r2SCAN gives hafnium tin carbide MAX phase (P6₃/mmc, #194) a volume of the unit cell of 138.5 Å³ and a number of formula units Z of 2.

EAM (force field) gives CoNi₃Al₄ (P4/mmm, #123) a unit-cell volume (Z = 1) of 106.0 Å³.

r2SCAN+SOC predicts that Ga2Al2AsSb3 (P3m1) has a volume of the conventional unit cell of 221.3 Å³ and a number of atoms in the cell of 8.

PBE predicts that W2MoSi4Ge2 (C2) has a unit-cell volume of 255.8 Å³ and a number of formula units Z of 2.

r2SCAN predicts that VFe3Ni4 (I4/mmm) has a cell volume V (16 atoms) of 180.5 Å³.

r2SCAN predicts that BeCN₂ (I4̄m2, #119) has a conventional cell volume of 75.76 Å³, a number of formula units Z of 2 and a volume per atom of 9.470 Å³.

PBEsol gives Cs4H3Br (Pmmm) a volume of the unit cell of 290.1 Å³ and a number of atoms in the cell of 8.

PET-OMat-S (machine-learned potential) gives WTaRuNi (Pmmm, #47) a unit-cell volume of 58.54 Å³, a number of formula units Z of 1 and a volume per atom of 14.63 Å³.

r2SCAN+U gives Ni2(BO3)(BrO3) (R3) a unit-cell volume (hexagonal axes) of 308.4 Å³ and a number of atoms in the cell of 30.

r2SCAN gives TiTaP₂ (R3̄m, #166) a conventional cell volume (hexagonal axes, Z = 6) of 402.5 Å³ and a volume per atom of 16.77 Å³.

SevenNet-l3i5 (machine-learned potential) predicts that NbMoSi₃C₅ (R3m, #160) has a conventional cell volume (hexagonal axes, Z = 3) of 349.9 Å³.

PET-OMat-S (machine-learned potential) predicts that Fe₂PtNi (P3m1, #156) has a unit cell volume of 51.27 Å³ and a number of formula units Z of 1.